Calculated properties

According to r2SCAN+rVV10, amorphous Zr59Si41 oxide (remark: a learned potential made the glass) has a harmonic cV at 100 K of 0.202 J g⁻¹ K⁻¹, a harmonic cV at 150 K of 0.315 J g⁻¹ K⁻¹, a harmonic cV at 200 K of 0.405 J g⁻¹ K⁻¹, a harmonic cV at 250 K of 0.475 J g⁻¹ K⁻¹, a harmonic cV at 300 K of 0.529 J g⁻¹ K⁻¹ and a harmonic cV at 400 K of 0.604 J g⁻¹ K⁻¹.
According to r2SCAN, Be1 O4 Se1 (No. 82) has a crystal density of 3.27 g/cc, a ΔE vs. competing phases of -63 meV/atom and an E_coh of 4.38 eV atom⁻¹.
According to r2SCAN+SOC, Mo3 S2 Se3 Te1 (No. 8) (remark: doubtful: it includes the strain energy of another functional's geometry) has an E_mix (ref. MoSSe and MoTeSe, both Cm) of 1.316 meV/atom.
At the r2SCAN, with independent particles level, Nb4 O10 Ta9 (No. 123) shows a k (film, λ = 193 nm) of 2.00, a real part of the film's complex refractive index at 193 nm of 1.73 and a thickness for OD 3 at 193 nm of 54 nm.
According to r2SCAN+SOC, tetragonal MoB (at 2 GPa) has a DOS near EF (about ±0.2 eV) of 0.310 states/eV per atom.
At the HSE06 level, TmAgP2Se6 (P-31c) (remark: 4f levels left out) shows a theoretical monolayer bandgap Eg of 2.67 eV.
At the PBEsol level, Nb2 Si6 Zr1 (No. 21) (remark: without LO-TO splitting) shows a top zone-centre optical mode of 393 cm^-1.
At the r2SCAN level, Nb5N6 (P63/mcm) shows a ħω_ph at 50% of cumulative ρ(77 K) of 18 meV.
At the r2SCAN level, Ir5 Ti1 Y4 (No. 123) shows a CIE 1976 lightness of 75, an a* value of 4, a CIELAB yellow-blue coordinate b* of 8 and a colour coordinate C* (CIELAB) of 9.
According to r2SCAN, Pt3Ag2 (I4/mmm) has a mean Bader effective charge QB of Pt of -0.09 e and a mean Bader effective charge QB of Ag of 0.14 e.
At the r2SCAN level, Au1 Fe1 N1 Ni2 (No. 123) shows a (ρλ)_max (worst transport axis) of 22.4 ×10⁻¹⁶ Ω m².
At the MACE-MPA-0 (machine-learned potential) level, Sr2MgN6C6O6 (R-3) shows a bulk modulus B0 of 72 GPa.
At the r2SCAN level, Ba2Y(BO3)2Cl (P21/m) (at 300 K) shows a κL of 1.3 W/m-K, a monoisotopic lattice thermal conductivity of 1.3 W/m-K, a κph with boundary scattering for 100 nm grains of 1.1 W/m-K, a lattice contribution to the thermal diffusivity of 0.71 mm²/s, a constant-volume heat capacity of 1.86 MJ/(m³ K) and a heat-capacity-weighted anharmonic phonon linewidth as a percentage of frequency of 3.9.
According to r2SCAN, Ba1 Cr1 O6 Se1 (No. 5) has an average chromium spin moment with its induced spin polarisation included of 2 Bohr magnetons.
According to HSE06, Ge1 Ni2 Te1 (No. 59) has a theoretical Eg (with SOC) of 0.00 eV.
At the r2SCAN level, the H interstitial in Ge1 Mo1 Tc2 (No. 225) shows a binding energy Eb of one inserted H atom of -0.92 eV, an effective volume of one added hydrogen atom of 3.5 Å³ and a M_tot(host cell + one H atom) − M_tot(host cell) of 0.00 Bohr magnetons.
According to r2SCAN, Cr3 Cu2 S8 Sn1 (No. 166) has a mean force-constant self-term for Cu of 79 N/m, a mean force-constant self-term for Cr of 172 N/m, a mean force-constant self-term for Sn of 176 N/m and a mean force-constant self-term for S of 147 N/m.
At the HSE06 with spin–orbit coupling level, electrons as charge carriers in wurtzite ZnS shows a peak relaxation-time-normalized power factor at 300 K of 1.8 ×10¹⁰ W/(m K² s), a peak relaxation-time-normalized power factor at 600 K of 5.1 ×10¹⁰ W/(m K² s) and a peak relaxation-time-normalized power factor at 900 K of 9.1 ×10¹⁰ W/(m K² s).
According to r2SCAN shifted to the HSE06 gap, Na2 Pb1 Pu1 S4 (No. 10) has a theoretical onset–gap separation (E_onset − E_gap) of 0.35 eV, a direct absorption coefficient at 589 nm of 8.1 per μm and a theoretical maximum power conversion efficiency of a 0.5 μm thick solar cell from direct absorption of 20.1 %.
According to r2SCAN, Te1 Ti1 (No. 109) has a (ρλ)_max (worst transport axis) of 322 ×10⁻¹⁶ Ω m².
At the r2SCAN level, Au1 C1 La4 (No. 15) shows an interband part of Im ε(ω) at a photon energy of 0.5 eV of 72, an interband part of Im ε(ω) at a photon energy of 0.75 eV of 52, an interband part of Im ε(ω) at a photon energy of 1 eV of 36, an interband part of Im ε(ω) at a photon energy of 1.25 eV of 27, an interband part of Im ε(ω) at a photon energy of 1.5 eV of 20 and an interband part of Im ε(ω) at a photon energy of 2 eV of 15.
According to r2SCAN, Fe1 O6 Pb2 W1 (No. 225) (on the lattice of Ba2FeWO6) has a net magnetic moment μ of 0.40 μ_B/atom.
At the r2SCAN+U level, Ca1 O9 V4 (No. 85) (remark: the magnetic order is undecided) shows a site magnetic moment (max.) of 0.70 Bohr magnetons, a spontaneous magnetization of 0.00 T and a ferromagnetic stabilization energy relative to the lowest competing magnetic order of -3 meV per magnetic atom.
According to r2SCAN shifted to the HSE06 gap, O12 P3 Sr2 V1 (No. 15) has a theoretical onset–gap separation (E_onset − E_gap) of 0.10 eV, a threshold energy for direct absorption of 10 per micrometer of 2.44 eV, a direct absorption coefficient at 589 nm of 0.00 per μm and a theoretical maximum power conversion efficiency of a 0.5 μm thick solar cell from direct absorption of 16.3 %.
At the r2SCAN level, Li2Mg3Au2Cd (P-4m2) shows an Au 5d PDOS at EF (states/eV/Au atom) of 0.041 and a Cd 4d PDOS at EF (states/eV/Cd atom) of 0.005.
At the r2SCAN level, As3 Mg2 P1 Si2 (No. 5) shows a piezoelectric stress coefficient e33 maximized over crystal orientation of 0.17 C m⁻², a longitudinal d_max of 2.0 pC/N, a max. piezo charge constant d (shear mode) of 5.6 pC/N, an absolute hydrostatic piezoelectric constant dh of 0.1 pC/N, a max. longitudinal piezo voltage constant g of 21.5 mV m/N and a maximum k_t² of 0.2 %.
According to PBEsol, Ba2Zn2Al (C2/m) has a DOS near EF (about ±0.2 eV) of 0.790 states/eV per atom, an arithmetic mean of the Voigt and Reuss shear moduli of 12.74 GPa, a Young's modulus (Voigt–Reuss–Hill average) of 32.86 GPa, a polycrystalline Poisson's ratio ν (Hill average) of 0.290, a vL (polycrystal) of 2.895 km/s and a polycrystalline transverse sound velocity of 1.575 km/s.
At the PBEsol level, CoPd3 (R-3m) (at 10 GPa) shows a lattice constant a of 2.659 angstrom, a c of 25.68 angstrom, a crystal density of 11.98 g/cc, a nearest-neighbor distance averaged over all atoms of 2.565 angstrom, a distance from cobalt to the closest atom in its first coordination shell of 2.534 angstrom and a longest Co–neighbour distance in the first coordination sphere of 2.659 angstrom.
According to r2SCAN+rVV10, an As8 Te9(0001) slab (No. 166) (terminated by Te over As, Te, As, Te and As) has a workfunction of 4.54 eV.
According to r2SCAN, Ag3 Cr1 F7 (No. 8) has a net magnetic moment μ of 0.18 μ_B/atom.
At the r2SCAN level, an interfacial Ga_Ge or Ga_Si defect in the Ge/Si(110) heterostructure (1.59×10¹⁴ per cm²) shows an energy at the substitutional site in the second Ge atomic layer relative to the main interface site of 0.00 eV and an energy on the substitutional site in the interior of Ge relative to the main interface site of -0.07 eV.
According to r2SCAN with spin–orbit coupling, p-type carriers in Se6 Sn1 Sr5 (No. 12) has a thermopower S with 1e+18 carriers/cm³ at 900 K of 750 μV K⁻¹, a thermopower S with 1e+19 carriers/cm³ at 900 K of 552 μV K⁻¹, a thermopower S with 1e+20 carriers/cm³ at 900 K of 353 μV K⁻¹ and a thermopower S with 1e+21 carriers/cm³ at 900 K of 145 μV K⁻¹.